Formula & Symmetry & Case & Theory & Result \\
\hline
Ca4Pt3Au & P4/mmm & (101) surface, ending in half a plane of Pt over 2 Ca & r2SCAN & specific surface energy 0.94 J/m^2 \\
TlCrWO6 & P312, No. 149 & - & r2SCAN+U & average electron effective mass 0.87 m0 \\
Sc3CoGa3Sn2 & P-62m & - & r2SCAN & R(450 nm) 53 %; R(550 nm) 51 %; R(633 nm) 50 %; R(650 nm) 50 % \\
TiAl (001) (P4/mmm)/FeSe2 (101) (Pnnm) & - & - & r2SCAN+rVV10 & shortest interatomic distance across the interface 2.39 Å; interface dipole 0.0860 eV \\